First-principles data

formula	symmetry	method	result
Al<sub>4</sub>Ir<sub>2</sub>LaPd	No. 166	DFT-r2SCAN	Fermi-level DOS projected onto La 5d orbitals (per eV per La atom) 0.73; Fermi-level DOS projected onto La 4f orbitals (per eV per La atom) 0.11; Fermi-level DOS projected onto Ir 5d orbitals (per eV per Ir atom) 0.36; Fermi-level DOS projected onto Pd 4d orbitals (per eV per Pd atom) 0.14; Fermi-level DOS projected onto Al 3p orbitals (per eV per Al atom) 0.24
GaSnV<sub>6</sub>	No. 38	DFT-r2SCAN	Fermi-level DOS projected onto V 3d orbitals (per eV per V atom) 0.88; Fermi-level DOS projected onto Ga 4s orbitals (per eV per Ga atom) 0.007; Fermi-level DOS projected onto Ga 4p orbitals (per eV per Ga atom) 0.12; Fermi-level DOS projected onto Sn 5s orbitals (per eV per Sn atom) 0.007; Fermi-level DOS projected onto Sn 5p orbitals (per eV per Sn atom) 0.089
Ca<sub>4</sub>Cu<sub>5</sub>Ge<sub>3</sub>	No. 8	DFT-r2SCAN	Fermi-level DOS projected onto Ca 3d orbitals (per eV per Ca atom) 0.25; Fermi-level DOS projected onto Cu 3d orbitals (per eV per Cu atom) 0.053; Fermi-level DOS projected onto Ge 4s orbitals (per eV per Ge atom) 0.016; Fermi-level DOS projected onto Ge 4p orbitals (per eV per Ge atom) 0.25
CoSn<sub>4</sub>Y<sub>2</sub>	No. 38	DFT-r2SCAN	Fermi-level DOS projected onto Y 4d orbitals (per eV per Y atom) 0.59; Fermi-level DOS projected onto Co 3d orbitals (per eV per Co atom) 1.14; Fermi-level DOS projected onto Sn 5s orbitals (per eV per Sn atom) 0.057; Fermi-level DOS projected onto Sn 5p orbitals (per eV per Sn atom) 0.29
MoNbRuV	No. 216	DFT-r2SCAN	Fermi-level DOS projected onto Nb 4d orbitals (per eV per Nb atom) 0.30; Fermi-level DOS projected onto V 3d orbitals (per eV per V atom) 0.50; Fermi-level DOS projected onto Mo 4d orbitals (per eV per Mo atom) 0.29; Fermi-level DOS projected onto Ru 4d orbitals (per eV per Ru atom) 0.22
B<sub>2</sub>Ir<sub>5</sub>Mg<sub>3</sub>	No. 127	DFT-r2SCAN	Fermi-level DOS projected onto Ir 5d orbitals (per eV per Ir atom) 0.36; Fermi-level DOS projected onto B 2p orbitals (per eV per B atom) 0.18
AlCoPtTi	No. 216	DFT-r2SCAN	Fermi-level DOS projected onto Ti 3d orbitals (per eV per Ti atom) 0.41; Fermi-level DOS projected onto Co 3d orbitals (per eV per Co atom) 0.096; Fermi-level DOS projected onto Pt 5d orbitals (per eV per Pt atom) 0.087; Fermi-level DOS projected onto Al 3p orbitals (per eV per Al atom) 0.087
Au<sub>4</sub>Pt<sub>2</sub>Sr	No. 139	DFT-r2SCAN	Fermi-level DOS projected onto Sr 4d orbitals (per eV per Sr atom) 0.24; Fermi-level DOS projected onto Pt 5d orbitals (per eV per Pt atom) 0.62; Fermi-level DOS projected onto Au 5d orbitals (per eV per Au atom) 0.11
Ag<sub>3</sub>F<sub>2</sub>O	No. 62	DFT-r2SCAN	Fermi-level DOS projected onto Ag 4d orbitals (per eV per Ag atom) 0.34; Fermi-level DOS projected onto O 2p orbitals (per eV per O atom) 0.68; Fermi-level DOS projected onto F 2p orbitals (per eV per F atom) 0.10